Simulation summary

Within r²SCAN, intermetallic SrMg2In3 (P63/mmc, hexagonal) is found to have an energy above the convex hull of 108 meV per atom, a cohesive energy (E_coh) of 2.34 eV per atom, a N(E_F) of 0.48 per eV per atom, a band value of the electronic specific heat coefficient of 6.78 mJ/(mol K²) and a density of 4.97 g/cm3.
Within r²SCAN, FePd6Pt3 (P21/m) is found to have an energy above the convex hull of 39 meV per atom, a cohesive energy (E_coh) of 4.72 eV per atom, a N(E_F) of 1.01 per eV per atom, a band value of the electronic specific heat coefficient of 23.9 mJ/(mol K²), a density of 14.34 g/cm3 and a DFT+SOC formation energy of -0.093 eV per atom.
NpNi2Si2 (neptunium nickel silicide) (I4/mmm, tetragonal) was studied in r²SCAN, where its cohesive energy (E_coh) equals 5.32 eV per atom, its N(E_F) equals 0.83 per eV per atom, its band value of the electronic specific heat coefficient equals 9.75 mJ/(mol K²), its density equals 9.05 g/cm3 and its DFT+SOC formation energy equals -0.709 eV per atom.
non-crystalline Hf–Si–Al–Mg–O (19 at.% Hf, 8.5 at.% Si, 3.9 at.% Al, 3.9 at.% Mg and 64.7 at.% O) was studied in r²SCAN+rVV10 (remark: a learned potential made the glass), where its S_vib at T = 300 K equals 2.14 k_B per atom and its E_ZPE equals 79.6 meV per atom.
intermetallic V5W2Cr2 (P-1, triclinic) was studied in r²SCAN, where its energy above the convex hull equals 57 meV per atom, its cohesive energy (E_coh) equals 5.13 eV per atom, its N(E_F) equals 0.89 per eV per atom, its band value of the electronic specific heat coefficient equals 18.90 mJ/(mol K²), its density equals 9.79 g/cm3 and its DFT+SOC formation energy equals 0.021 eV per atom.
Ca3Mg (P63/mmc) was studied in PET-OMAD-S (machine-learned potential), where its direction-averaged CLTE at 300 K equals 24.85 10⁻⁶/K, its mean Gruneisen parameter ⟨γ⟩ (300 K) equals 1.302, its isobaric heat capacity at 300 K equals 99.60 J/(mol K) and its entropy at 298.15 K equals 161.44 J/(mol K).
half-Heusler TmPdBi was studied in r²SCAN (remark: 4f levels left out), where its energy above the convex hull equals 0.0 meV per atom, its N(E_F) equals 0.008 per eV per atom, its band value of the electronic specific heat coefficient equals 0.054 mJ/(mol K²), its density equals 11.1 g/cm3 and its DFT+SOC formation energy equals -1.002 eV per atom.
non-crystalline In–Zn–Ge–O (30.1 at.% In, 5.2 at.% Zn, 4.8 at.% Ge and 59.9 at.% O) was studied in r²SCAN+rVV10 (remark: a learned potential made the glass), where its S_vib at T = 300 K equals 2.67 k_B per atom and its E_ZPE equals 62.1 meV per atom.
The (100) facet of W2NiP3 (tungsten nickel phosphide) (C2/m, monoclinic) (6.1 Å thick film) was studied in PBEsol+DMFT, where its Sommerfeld coefficient equals 11.442 mJ/(mol K²).
C4H12Br4CuN2 (C2/c, monoclinic) (under 6 GPa) was studied in PBEsol+DMFT, where its Sommerfeld coefficient equals 27.19 mJ/(mol K²).
Within r²SCAN, intermetallic V2Rh3Cu (Cmmm, orthorhombic) is found to have an energy above the convex hull of 40 meV per atom, a cohesive energy (E_coh) of 5.26 eV per atom, a N(E_F) of 0.61 per eV per atom, a band value of the electronic specific heat coefficient of 8.70 mJ/(mol K²) and a density of 9.92 g/cm3.
Within r²SCAN, Fe3Pd6Pt (P21/m) is found to have an energy above the convex hull of 68 meV per atom, a cohesive energy (E_coh) of 4.55 eV per atom, a N(E_F) of 0.54 per eV per atom, a band value of the electronic specific heat coefficient of 12.7 mJ/(mol K²), a density of 11.53 g/cm3 and a DFT+SOC formation energy of -0.123 eV per atom.
Within r²SCAN, intermetallic VRh4Zn3 (Pmmm, orthorhombic) is found to have an energy above the convex hull of 24 meV per atom, a cohesive energy (E_coh) of 4.35 eV per atom, a N(E_F) of 0.47 per eV per atom, a band value of the electronic specific heat coefficient of 8.88 mJ/(mol K²) and a density of 10.22 g/cm3.
Within PBEsol+DMFT, PtNb2Te6 (C2/m) is found to have a Sommerfeld coefficient of 10.782 mJ/(mol K²).
Within r²SCAN, PbCdOCl2 (P21/c, monoclinic) is found to have a S_vib at 50 K of 34.0 J/(mol K), a S_vib at 100 K of 79.0 J/(mol K), a S_vib at 200 K of 144.5 J/(mol K), a S_vib at 298 K of 189.0 J/(mol K), a S_vib at 600 K of 272.0 J/(mol K) and a S_vib at 1000 K of 335.0 J/(mol K).
ScWSi (scandium tungsten silicide) (Pnma, orthorhombic) was studied in r²SCAN, where its energy above the convex hull equals 4 meV per atom, its cohesive energy (E_coh) equals 6.13 eV per atom, its N(E_F) equals 0.41 per eV per atom, its band value of the electronic specific heat coefficient equals 2.91 mJ/(mol K²), its density equals 8.44 g/cm3 and its DFT+SOC formation energy equals -0.563 eV per atom.
a-TaCu (atomic ratio Ta:Cu = 62:38) was studied in r²SCAN (remark: a learned potential made the glass; some cells are partly ordered), where its S_vib at T = 300 K equals 4.57 k_B per atom and its E_ZPE equals 26.2 meV per atom.
Fr2CuCrS4 (francium copper chromium sulfide) (Fddd, orthorhombic) was studied in r²SCAN+rVV10, where its energy above the convex hull equals 1 meV per atom, its N(E_F) equals 0.49 per eV per atom, its band value of the electronic specific heat coefficient equals 9.28 mJ/(mol K²), its density equals 4.91 g/cm3 and its DFT+SOC formation energy equals -0.986 eV per atom.
Within r²SCAN, harmonic, at constant volume, La4As3S (Cmmm, orthorhombic) (element: S) is found to have a constant-volume heat capacity at 298 K (r2SCAN, harmonic approximation) of 192.0 J/(mol K).
Co3Se2S2 (C2/m) was studied in r²SCAN, where its energy above the convex hull equals 52 meV per atom, its cohesive energy (E_coh) equals 3.98 eV per atom, its N(E_F) equals 0.02 per eV per atom, its band value of the electronic specific heat coefficient equals 0.35 mJ/(mol K²) and its density equals 5.95 g/cm3.
Within r²SCAN, BaCu2P2 (barium copper phosphide) (I4/mmm, tetragonal) is found to have an energy above the convex hull of 77 meV per atom, a cohesive energy (E_coh) of 3.90 eV per atom, a N(E_F) of 0.13 per eV per atom, a band value of the electronic specific heat coefficient of 1.50 mJ/(mol K²) and a density of 6.03 g/cm3.
Within r²SCAN, intermetallic HfNi4Cu (F-43m, cubic) is found to have an energy above the convex hull of 0.0 meV per atom, a cohesive energy (E_coh) of 5.16 eV per atom, a N(E_F) of 0.59 per eV per atom, a band value of the electronic specific heat coefficient of 8.40 mJ/(mol K²), a density of 10.82 g/cm3 and a DFT+SOC formation energy of -0.347 eV per atom.
CaMn2SnO6 (calcium manganese tin oxide) (R3, rhombohedral) was studied in r²SCAN+U, where its constant-volume heat capacity at 50 K equals 21 J/(mol K), its constant-volume heat capacity at 100 K equals 70 J/(mol K), its constant-volume heat capacity at 200 K equals 151 J/(mol K), its constant-volume heat capacity at 298 K equals 193 J/(mol K), its constant-volume heat capacity at 600 K equals 233 J/(mol K) and its constant-volume heat capacity at 1000 K equals 243 J/(mol K).
Within PBEsol+DMFT, CrRu3 (Pm-3m) is found to have a Sommerfeld coefficient of 14.112 mJ/(mol K²).
intermetallic V6RhCu (Pm-3, cubic) was studied in a learned potential, harmonic, at constant volume, without any electrons' part, on a structure that the potential relaxed and DFT didn't, where its harmonic heat capacity at 298 K by a learned potential equals 183.2 J/(mol K).
Within r²SCAN, intermetallic NiPtCuAl (F-43m, cubic) is found to have an energy above the convex hull of 33 meV per atom, a cohesive energy (E_coh) of 5.00 eV per atom, a N(E_F) of 0.48 per eV per atom, a band value of the electronic specific heat coefficient of 4.52 mJ/(mol K²), a density of 11.31 g/cm3 and a DFT+SOC formation energy of -0.535 eV per atom.
Within r²SCAN+rVV10, Rb2ZrAs2S6 (P-3, trigonal) is found to have a constant-volume heat capacity at 50 K of 97 J/(mol K), a constant-volume heat capacity at 100 K of 168 J/(mol K), a constant-volume heat capacity at 200 K of 232 J/(mol K), a constant-volume heat capacity at 298 K of 253 J/(mol K), a constant-volume heat capacity at 600 K of 268 J/(mol K) and a constant-volume heat capacity at 1000 K of 273 J/(mol K).
amorphous Ta69Ti21Zr10 was studied in r²SCAN (remark: a learned potential made the glass; some cells are partly ordered), where its N(E_F) equals 0.99 per eV per atom and its bare Sommerfeld coefficient equals 2.8 ×10⁻⁴ k_B/K per atom.
Li3HF2 (C2/c) was studied in PBEsol (remark: doubtful), where its direction-averaged CLTE at 300 K equals 31.06 10⁻⁶/K, its mean Gruneisen parameter ⟨γ⟩ (300 K) equals 1.486, its isobaric heat capacity at 300 K equals 111.48 J/(mol K) and its entropy at 298.15 K equals 88.80 J/(mol K).
ScCo2CP (Cmcm, orthorhombic) was studied in r²SCAN, where its energy above the convex hull equals 50 meV per atom, its cohesive energy (E_coh) equals 5.54 eV per atom, its N(E_F) equals 0.68 per eV per atom, its band value of the electronic specific heat coefficient equals 8.05 mJ/(mol K²) and its density equals 5.92 g/cm3.
intermetallic NbIr4Al5 (P4/mmm, tetragonal) was studied in PBEsol+DMFT, where its Sommerfeld coefficient equals 6.08 mJ/(mol K²).
Within PET-OMAD-S (machine-learned potential), Ba2SrSeO6 (Fm-3m) is found to have a wavenumber of the lowest-lying optical phonon at the Brillouin zone centre (negative if imaginary) of 54.54 cm-1, a direction-averaged CLTE at 300 K of 11.46 10⁻⁶/K, a mean Gruneisen parameter ⟨γ⟩ (300 K) of 1.676, an isobaric heat capacity at 300 K of 205.5 J/(mol K) and an entropy at 298.15 K of 249.8 J/(mol K).